First-principles data

## Cu3Pd6Co (P21/m)
DFT-r2SCAN results
unit cell volume (Z = 2): 274.0 Å³

## LiCsTeO4 (I-4)
DFT-PBE results
unit cell volume (Z = 2): 299.0 Å³
volume per atom: 21.35 Å³

## Pt10SrBa (P6/mmm)
DFT-PBE results
cell volume V: 232.9 Å³
number of formula units Z: 1

## infinite-layer SrCuO2 (P4/mmm)
DFT-PBE results
volume of the unit cell (Z = 1): 54.28 Å³

## Sn2ZnPt2Mg (P-4m2)
r²SCAN+rVV10 results
unit-cell volume (6 atoms): 119.5 Å³

## C7H6P2 (P21)
PET-OMAD-S+D3(BJ) (machine-learned potential) results
unit cell volume (Z = 2): 325.2 Å³

## AuAg2K3As2 (P1)
DFT-HSE06 results
unit cell volume (16 atoms): 454.9 Å³

## Na3LiB4C4 (P-6m2)
GAM results
cell volume V: 110.8 Å³
number of formula units Z: 1
volume per atom: 9.234 Å³

## zinc blende GaSb (F-43m)
SCAN results
cell volume (8 atoms): 227.2 Å³

## GaAl5P5As (P1)
PET-OMAD-S+D3(BJ) (machine-learned potential) results
unit cell volume (Z = 1): 243.0 Å³

## CoSrO6Cl (P312)
MS2 results
unit cell volume (Z = 1): 105.6 Å³

## Al4Ta2Zr (I4/mmm)
DFT-r2SCAN results
volume of the unit cell: 243.8 Å³
number of formula units Z: 2

## CoPSe (Pmn21)
r²SCAN+rVV10 results
unit cell volume (Z = 2): 88.38 Å³

## D022 Al3Ti (I4/mmm)
vdW-DF2 results
volume of the unit cell (8 atoms): 130.6 Å³

## Fe12Nd2As4P3 (P-6)
DFT-PBE results
volume of the unit cell: 280.3 Å³
number of atoms in the cell: 21

## V2FeNaO7 (C2)
r²SCAN+U results
unit cell volume (Z = 2): 280.5 Å³